Calculated properties

Within r2SCAN+rVV10, MoTeSe in No. 58 is found to have a unit cell volume (12 atoms) of 278.6 Å³ and a volume per atom of 23.22 Å³. Within DFT (r2SCAN), KNi2VSe4 in No. 28 is found to have a unit cell volume (16 atoms) of 414.6 Å³. Within DFT (PBEsol), cubic potassium manganese trifluoride is found to have a unit cell volume (Z = 1) of 72.25 Å³. Within r2SCAN+rVV10, CuZn2GaSe4 in No. 82 is found to have a unit cell volume (Z = 2) of 351.4 Å³ and a volume per atom of 21.96 Å³. calcium carbonate in No. 40 was studied in DFT (PBEsol), where its unit cell volume (Z = 4) equals 244.7 Å³. Within r2SCAN+U, YMnBO5 in No. 2 is found to have a unit cell volume of 155.5 Å³ and a number of atoms in the cell of 16. Within DFT (r2SCAN), MoRe2B in No. 63 is found to have a unit cell volume of 200.6 Å³, a number of formula units Z of 4 and a volume per atom of 12.54 Å³. Within PET-OMat-S (machine-learned potential), ordered Hf0.5Ti0.5Ta3Si2 in No. 38 is found to have a unit cell volume of 392.8 Å³, a number of atoms in the cell of 24 and a volume per atom of 16.37 Å³. ferric selenide in No. 12 was studied in DFT (r2SCAN), where its unit cell volume equals 527.0 Å³, its number of atoms in the cell equals 20 and its volume per atom equals 26.35 Å³. Hf3ZrIr4As4 in No. 215 was studied in DFT (PBEsol), where its unit cell volume equals 225.2 Å³, its number of formula units Z equals 1 and its volume per atom equals 18.77 Å³. Within PET-OMat-S (machine-learned potential), Hf2ZnN in No. 63 is found to have a unit cell volume of 242.4 Å³ and a number of atoms in the cell of 16. Within DFT (r2SCAN), Ti2NbPd in No. 225 is found to have a unit cell volume of 255.8 Å³, a number of formula units Z of 4 and a volume per atom of 15.99 Å³.